First-principles data

With PBEsol, we obtain for ordered Ge₀.₂₅Si₀.₇₅ (C2/m, No. 12) a volume of the unit cell (16 atoms) of 330.2 Å³.
With r2SCAN, we obtain for In₂YLa₈ (Immm, No. 71) a volume of the unit cell (Z = 2) of 774.4 Å³.
Calculations on InPdTiMg (P4mm, No. 99) with AM05 yield a volume of the unit cell (4 atoms) of 71.32 Å³ and a volume per atom of 17.83 Å³.
With r2SCAN, we obtain for AgSrGe₃ (Fmm2, No. 42) a volume of the unit cell of 438.8 Å³, a number of atoms in the cell of 20 and a volume per atom of 21.94 Å³.
Calculations on Al₂AgNaSe₄ (I4̄, No. 82) with r2SCAN yield a volume of the unit cell of 406.4 Å³ and a number of formula units Z of 2.
With TM, we obtain for CdCsP (P4/nmm, No. 129) a volume of the unit cell (Z = 2) of 172.1 Å³.
With PET-OMat-S (machine-learned potential), we obtain for GaIr₂B (Cmcm, No. 63) a volume of the unit cell (16 atoms) of 203.3 Å³.
With MACE-MPA-0 (machine-learned potential), we obtain for CuAu-I ordered InGaAs2 (P-4m2) a volume of the unit cell of 107.1 Å³ and a number of atoms in the cell of 4.
Calculations on Sn₄CdIr₃ (Pmn2₁, No. 31) with LDA yield a volume of the unit cell of 319.2 Å³, a number of atoms in the cell of 16 and a volume per atom of 19.95 Å³.
With PBEsol, we obtain for ZnHgCd₂Se₄ (P4̄m2, No. 115) a volume of the unit cell (8 atoms) of 214.9 Å³.
With r2SCAN, we obtain for CaPdCu2Be2 (Cmmm) a volume of the unit cell (Z = 2) of 166.9 Å³.
With EAM (force field), we obtain for Pd₂Co₅Fe (P3m1, No. 156) a volume of the unit cell of 98.10 Å³ and a number of atoms in the cell of 8.